First-principles data

When YMnRhGe2 [I-4m2] is calculated with r2SCAN, the average volume per atom is 18 Å³ per atom.
We ran r2SCAN on orthorhombic CaSc2Se4 [Cmcm] and found that its bulk modulus B is 65 GPa.
We ran r2SCAN on monoclinic La8RhAg2 [C2/m] and found that its average volume per atom is 32 Å³ per atom.
We ran HSE06 with spin–orbit coupling on orthorhombic In5As3S3 [Pmm2] and found that its intrinsic electrical conductivity in the a direction divided by the relaxation time at 600 K is 0.00042 ×10¹⁸ per Ω m s, its intrinsic electrical conductivity in the a direction divided by the relaxation time at 900 K is 0.016 ×10¹⁸ per Ω m s, its undoped electrical conductivity over relaxation time along the b axis at 600 K is 0.00015 ×10¹⁸ per Ω m s, its undoped electrical conductivity over relaxation time along the b axis at 900 K is 0.0058 ×10¹⁸ per Ω m s, its undoped electrical conductivity over relaxation time along the c axis at 600 K is 0.00021 ×10¹⁸ per Ω m s and its undoped electrical conductivity over relaxation time along the c axis at 900 K is 0.0082 ×10¹⁸ per Ω m s.